DFT results

GGA-PBEsol gives tetragonal AlAuTa2 (I4/mmm, No. 139) a unit cell volume (Z = 2) of 132.0 Å³.
LDA predicts that InAl4N2P3 (R3m) has a unit cell volume (hexagonal axes) of 503.4 Å³ and a number of atoms in the cell of 30.